{"compound": "Y2Ag3SnS6", "space_group": "C2/m", "method": "DFT (r2SCAN)", "average Bader charge of Ag [e]": 0.50, "average Bader charge of Y [e]": 2.02, "average Bader charge of Sn [e]": 1.30, "average Bader charge of S [e]": -1.14}